Computed values

cubic barium stannate (Pm-3m, #221), interstitial Sn (Sn_i); r²SCAN with HSE06 band edges (remark: further charges may be stable); zero phonon line (hole capture at charge +3): 1.54 eV; relaxation energy (hole capture at charge +3): 0.86 eV; mean phonon energy (hole capture at charge +3): 55 meV; emission width at 300 K (hole capture at charge +3): 0.58 eV
Ag3Cu3P2S8 (P1), Mn on Cu's site, site 1a at 0.49 0.86 0.75; r²SCAN with HSE06 band edges; zero phonon line (hole capture at charge 0): 1.62 eV; relaxation energy (hole capture at charge 0): 0.40 eV; mean phonon energy (hole capture at charge 0): 32 meV; emission peak if radiative (hole capture at charge 0): 1.22 eV
BiCuO2 (P21/m, #11), Sn replacing Bi (SnBi); r²SCAN+rVV10 with HSE06 band edges; zero phonon line (hole capture at charge -1): 1.20 eV
4H-SiC (P63mc), K on C's site, site 2b at 1/3 2/3 0.44; HSE06 (remark: further charges may be stable); zero phonon line (electron capture at charge +2): 1.59 eV; relaxation energy (electron capture at charge +2): 0.21 eV; mean phonon energy (electron capture at charge +2): 85 meV; lower bound on the Huang Rhys factor (electron capture at charge +2): 2.5; classical barrier to nonradiative capture (electron capture at charge +2): 2.27 eV; emission peak if radiative (electron capture at charge +2): 1.38 eV